Simulation summary

the zinc manganese chromium sulfide ZnMnCr₄S₈ (space group F4̄3m) was studied in r2SCAN, where its site moments (Mn) equals -4.07 μB and its site moments (Cr) equals 2.72 μB.

intermetallic Mn₂TaGa (space group P4/mmm) was studied in r2SCAN, where its site moments (Mn) equals 2.80 μB, its site moments (Ta) equals -0.80 μB and its site moments (Ga) equals -0.10 μB.

Within r²SCAN+rVV10, the rubidium actinium uranium sulfide Rb₂AcUS₄ (space group P2/m) is found to have a site moments (U) of 2.63 μB.

Within r2SCAN, intermetallic ScNi₄Bi (space group F4̄3m) is found to have a site moments (Sc) of -0.07 μB and a site moments (Ni) of 0.31 μB.

Ca3ScTe4 (space group Cmmm) was studied in r²SCAN+rVV10, where its site moments (Sc) equals 0.15 μB.

C₃K₅N₆ (space group Im3̄m) was studied in r2SCAN, where its site moments (N) equals 0.07 μB.

intermetallic Ta₂CrMn (space group Fm3̄m) was studied in r2SCAN, where its site moments (Ta) equals -0.19 μB, its site moments (Cr) equals 0.69 μB and its site moments (Mn) equals 0.59 μB.

UP2S7 (space group Fddd) was studied in r²SCAN+rVV10, where its site moments (U) equals 1.90 μB.

GdPaMn4Si4 (space group P4/mmm) was studied in r2SCAN, where its site moments (Gd) equals 7.14 μB.

Within r2SCAN, intermetallic Ni₆RhCu (space group Fmmm) is found to have a site moments (Rh) of 0.74 μB and a site moments (Cu) of 0.06 μB.

Within r2SCAN, Sr2AuUS5 (space group Cmc21) is found to have a site moments (U) of 1.48 μB.

Within r2SCAN, the potassium americium niobium oxide KAmNb₄O₁₂ (space group Amm2) is found to have a site moments (Am) of 5.54 μB.